Simulation summary

HSE06 gives Zr5Fe4Co(110) in No. 123 (film 8.9 angstroms in thickness) a N(E) within ~0.2 eV of EF of 0.450 states/eV per atom, a spin polarization near EF of -1.57 % and a maximum local spin moment of 2.743 μ_B.
PBEsol gives Co2AgCu in No. 166 a C12 of 147.2 GPa, a C13 of 97.13 GPa, a C33 of 277.0 GPa, a C44 of 57.25 GPa, a maximum local spin moment of 1.703 μ_B and a VRH Poisson's ratio of 0.327.
r²SCAN with HSE06 band edges predicts that a hydrogen interstitial in monoclinic LaTaO4 in No. 14 (in the growth environment that most promotes this defect) has an E_f(q = +1, EF = E_VBM) of -2.46 eV and an E_f(q = -1, EF = E_VBM) of 5.75 eV.
PBEsol predicts that GeSiS4 in No. 82 has a mean atomic volume of 22.6 Å^3/atom.
r²SCAN+U+rVV10 predicts that CaMn3Cl8 in No. 166 (T = 300 K) has a median group velocity of heat-carrying phonons along the direction of highest thermal conductivity of 2.0 km s⁻¹ and a median relaxation time τ of the heat carriers in the direction of maximum thermal conductivity of 5.5 ps.
WC predicts that Ni2AuSn4 in No. 166 (under 2.5 GPa pressure) has a calculated Eg of 0.00 eV.
r²SCAN+rVV10 shifted to the HSE06 gap gives GeSeS in No. 14 a lowest photon energy with direct absorption coefficient α_dir ≥ 1 μm⁻¹ of 2.95 eV, a calculated onset–gap separation (E_onset − E_gap) of 0.34 eV, a lowest photon energy with direct absorption coefficient α_dir ≥ 10 μm⁻¹ of 3.38 eV, an optical absorption coefficient for vertical transitions at a wavelength of 589 nm of 0.00 per μm and a photovoltaic efficiency limit of a 0.5 μm film from direct optical transitions of 4.4 %.
r²SCAN predicts that Bi6MgO12 in No. 148 has a bulk modulus B0 of 103 GPa.
r²SCAN+rVV10 with HSE06 band edges gives the selenium self-interstitial in MgHg3Se4 in No. 215 (in the growth environment that most promotes this defect) (remark: further charges may be stable) a defect formation energy at mid-gap of 1.30 eV.
r²SCAN predicts that TlIF4 in C2/c has a ΔE_hull of 66 meV per atom, an E_coh per atom of 2.76 eV per atom, a crystal density of 5.13 g/cc and a formation energy per atom including spin-orbit coupling of -1.587 eV per atom.
r²SCAN predicts that LaCo2Ni3 in No. 51 has a magnetic moment at the La site of -0.16 μ_B and a magnetic moment at the Co site of 1.74 μ_B.
r²SCAN gives Sc3RhAl3Ge2 in No. 189 an average imaginary part of the interband relative permittivity (800–2500 nm) of 16.